{"formula": "Pt0.733Ag0.267S", "sg": "P42/mmc", "case": "random alloy", "xc": "r²SCAN", "mixing energy [meV/atom]": 12.5, "interaction parameter [eV per shared site]": 0.128, "net spin moment [μB/atom]": 0.01, "density [g/cm³]": 8.60, "volume above Vegard's law [%]": 0.3}
{"formula": "ScMoO₄", "sg": "No. 60", "xc": "r²SCAN+U and HSE06", "electronic permittivity": 6.04, "ionic permittivity": 28.6, "refractive index": 2.46, "birefringence": 0.264, "reflectance below the gap": 0.178, "electronic polarisability [Å³ per formula unit]": 10.4}
{"formula": "BaYAgSe₂S", "sg": "No. 63", "xc": "r²SCAN+rVV10", "elastic constant (C44) [GPa]": 27.1, "elastic constant (C55) [GPa]": 30.3, "elastic constant (C66) [GPa]": 38.8}
{"formula": "NdIrSi₃", "sg": "No. 107", "xc": "r²SCAN", "plasma energy (a) [eV]": 4.2, "plasma energy (c) [eV]": 3.9}
{"formula": "caesium perrhenate", "sg": "No. 62", "case": "(101)-oriented surface, O termination above Cs", "xc": "r²SCAN", "filled surface states above valence top [eV]": 0.30, "tensile surface stress averaged over directions [N/m]": 0.0}
{"formula": "hexagonal tungsten bronze-type aluminium trifluoride", "case": "Liᵢ", "xc": "r²SCAN with HSE06 band edges", "transition level above valence band (+1/0) [eV]": 9.36, "transition level below conduction band (+1/0) [eV]": 0.90}
{"formula": "VF₂Cl₂", "sg": "No. 13", "case": "at 4.5 GPa", "xc": "HSE06+D3(BJ)", "lowest optical phonon at the zone centre (negative if imaginary) [cm⁻¹]": 88.68}
{"formula": "CaZnAl", "sg": "Imm2", "xc": "r²SCAN", "interband ε2 (0.5 eV)": 22, "interband ε2 (0.75 eV)": 41, "interband ε2 (1 eV)": 35, "interband ε2 (1.25 eV)": 29, "interband ε2 (1.5 eV)": 26, "interband ε2 (2 eV)": 24}
{"formula": "manganese fluosilicate", "sg": "No. 148", "xc": "HSE", "sizes of the largest moments within atomic spheres (Mn) [μB]": 4.31}
{"formula": "NaBeB₃O₆", "sg": "No. 33", "xc": "HSE", "calculated band gap [eV]": 7.18}
{"formula": "Tl3In(AsO4)2", "sg": "C2/m", "xc": "r²SCAN", "hole mass (at 2° from the normal to the ab plane) [m_e]": 1.1, "hole mass (at 2° from a) [m_e]": 2.3, "hole mass (along b) [m_e]": 2.8}
{"formula": "SrSnF6", "sg": "R-3", "xc": "SevenNet-l3i5 (machine-learned potential)", "lowest optical phonon at the zone centre (negative if imaginary) [cm⁻¹]": 56.89}